Simulation summary

At the PBE level, Hf₃InN in Pm3̄m shows a unit cell volume (Z = 1) of 89.70 Å³ and a volume per atom of 17.94 Å³. At the PET-MAD-S 1.6 (machine-learned potential) level, LiBeP in P-6m2 shows a unit cell volume of 43.89 Å³ and a number of formula units Z of 1. At the PET-OMat-S (machine-learned potential) level, BSiZr₃ in Cmcm shows a unit cell volume (20 atoms) of 359.6 Å³. At the PBE level, GeO₈Ta₂Zr in P4̄m2 shows a unit cell volume (12 atoms) of 135.4 Å³. At the MS1 level, CoSi (cobalt monosilicide) in Pnma shows a unit cell volume of 90.34 Å³ and a number of formula units Z of 4. At the r2SCAN+rVV10 level, ordered AgInTe₀.₅S₁.₅ in C2 shows a unit cell volume (16 atoms) of 420.5 Å³. According to PBEsol, Al₆Au₂Pt in Immm has a unit cell volume of 319.3 Å³ and a number of atoms in the cell of 18. According to r2SCAN+U, FMo₃O₁₁V in P1 has a unit cell volume of 417.0 Å³, a number of formula units Z of 2 and a volume per atom of 13.03 Å³. At the LDA level, MgO (magnesium oxide) shows a unit cell volume of 73.80 Å³ and a number of formula units Z of 4. At the r2SCAN level, Ba₂K₂NpO₆ in C2/m shows a unit cell volume of 466.6 Å³ and a number of formula units Z of 2. At the r2SCAN+rVV10 level, Na4Er3YSe8 in R-3m shows a unit cell volume (hexagonal axes, 48 atoms) of 1186 Å³. According to PBEsol, LiTaOsGe in F-43m has a unit cell volume (Z = 4) of 225.4 Å³ and a volume per atom of 14.09 Å³.